Computed values

Within a learned potential, quasi-harmonic to first order, at constant pressure, without any electrons' part, on a structure that the potential relaxed and DFT didn't, Sc2GaS4 (space group R-3m, No. 166) is found to have a C_p at 300 K (MLIP) of 157.5 J/(mol K). Within a learned potential, quasi-harmonic to first order, at constant pressure, without any electrons' part, on a structure that the potential relaxed and DFT didn't, Ti5N4 (space group I4/m, No. 87) is found to have a C_p at 300 K (MLIP) of 165.6 J/(mol K). Experiment gives VSi2 (P6422) a heat capacity of 63.45 J/(mol K) (298.15 K). C40 VSi2 was studied in a learned potential, quasi-harmonic to first order, at constant pressure, without any electrons' part, on a structure that the potential relaxed and DFT didn't, where its C_p at 300 K (MLIP) equals 63.3 J/(mol K). Zr2TiN2 (space group C2/m, No. 12) was studied in a learned potential, quasi-harmonic to first order, at constant pressure, without any electrons' part, on a structure that the potential relaxed and DFT didn't, where its C_p at 300 K (MLIP) equals 98.5 J/(mol K). Within a learned potential, quasi-harmonic to first order, at constant pressure, without any electrons' part, on a structure that the potential relaxed and DFT didn't, LaSc3ZrSe8 (space group R-3m) is found to have a C_p at 300 K (MLIP) of 309 J/(mol K). As measured, BN (phase not stated) has a heat capacity of 19.4 J/(mol K) (ceramic, hot-pressed). Within a learned potential, quasi-harmonic to first order, at constant pressure, on a structure that the potential relaxed and DFT didn't, BN (space group Amm2, No. 38) is found to have a C_p at 300 K (MLIP) of 18.4 J/(mol K). T′-La2CuO4 (space group I4/mmm) was studied in a learned potential, quasi-harmonic to first order, at constant pressure, without any electrons' part, on a structure that the potential relaxed and DFT didn't, where its C_p at 300 K (MLIP) equals 149.8 J/(mol K). half-Heusler ZrIrAs (space group F-43m) was studied in a learned potential, quasi-harmonic to first order, at constant pressure, without any electrons' part, on a structure that the potential relaxed and DFT didn't, where its C_p at 300 K (MLIP) equals 70.8 J/(mol K). Cu4Hg2Sn (space group Cmcm, No. 63) was studied in a learned potential, quasi-harmonic to first order, at constant pressure, without any electrons' part, on a structure that the potential relaxed and DFT didn't, where its C_p at 300 K (MLIP) equals 174.3 J/(mol K). TiIrGe (space group Pnma, No. 62) was studied in a learned potential, quasi-harmonic to first order, at constant pressure, without any electrons' part, on a structure that the potential relaxed and DFT didn't, where its C_p at 300 K (MLIP) equals 70.5 J/(mol K). Mn3Co4As4 (space group P-43m) was studied in a learned potential, quasi-harmonic to first order, at constant pressure, without any electrons' part, on a structure that the potential relaxed and DFT didn't, where its C_p at 300 K (MLIP) equals 260 J/(mol K). V4AlC3 MAX phase (space group P63/mmc) was studied in a learned potential, quasi-harmonic to first order, at constant pressure, without any electrons' part, on a structure that the potential relaxed and DFT didn't, where its C_p at 300 K (MLIP) equals 143.2 J/(mol K). Within a learned potential, quasi-harmonic to first order, at constant pressure, on a structure that the potential relaxed and DFT didn't, Li4Ni3Co(PO4)4 (space group Pm, No. 6) is found to have a C_p at 300 K (MLIP) of 476 J/(mol K). Sr2HfS4 (space group Pbam, No. 55) was studied in a learned potential, quasi-harmonic to first order, at constant pressure, without any electrons' part, on a structure that the potential relaxed and DFT didn't, where its C_p at 300 K (MLIP) equals 164.5 J/(mol K). Within a learned potential, quasi-harmonic to first order, at constant pressure, on a structure that the potential relaxed and DFT didn't, Ir2Si3Te3 (space group R-3, No. 148) is found to have a C_p at 300 K (MLIP) of 180.8 J/(mol K). Within a learned potential, quasi-harmonic to first order, at constant pressure, without any electrons' part, on a structure that the potential relaxed and DFT didn't, YAg4Al2 (space group I4/mmm, No. 139) is found to have a C_p at 300 K (MLIP) of 171.5 J/(mol K). Ag2Al2Te3S (space group C2, No. 5) was studied in a learned potential, quasi-harmonic to first order, at constant pressure, without any electrons' part, on a structure that the potential relaxed and DFT didn't, where its C_p at 300 K (MLIP) equals 185.6 J/(mol K). Within a learned potential, quasi-harmonic to first order, at constant pressure, without any electrons' part, on a structure that the potential relaxed and DFT didn't, Cr3Tc2C4 (space group R3m, No. 160) is found to have a C_p at 300 K (MLIP) of 159.3 J/(mol K). Within a learned potential, quasi-harmonic to first order, at constant pressure, without any electrons' part, on a structure that the potential relaxed and DFT didn't, AsTe (space group Fm-3m, No. 225) is found to have a C_p at 300 K (MLIP) of 51.6 J/(mol K). ZnTi4N3 (space group Cmcm, No. 63) was studied in a learned potential, quasi-harmonic to first order, at constant pressure, on a structure that the potential relaxed and DFT didn't, where its C_p at 300 K (MLIP) equals 155.2 J/(mol K). Y2WN4 (space group Pnma, No. 62) was studied in a learned potential, quasi-harmonic to first order, at constant pressure, without any electrons' part, on a structure that the potential relaxed and DFT didn't, where its C_p at 300 K (MLIP) equals 131.6 J/(mol K). Within a learned potential, quasi-harmonic to first order, at constant pressure, on a structure that the potential relaxed and DFT didn't, MnNi3 (space group Pm-3m, No. 221) is found to have a C_p at 300 K (MLIP) of 93.6 J/(mol K). Within a learned potential, quasi-harmonic to first order, at constant pressure, without any electrons' part, on a structure that the potential relaxed and DFT didn't, YAlTeO6 (space group P312, No. 149) is found to have a C_p at 300 K (MLIP) of 156.6 J/(mol K). Within a learned potential, quasi-harmonic to first order, at constant pressure, without any electrons' part, on a structure that the potential relaxed and DFT didn't, SrYMgZr2N5 (space group R3m) is found to have a C_p at 300 K (MLIP) of 202 J/(mol K).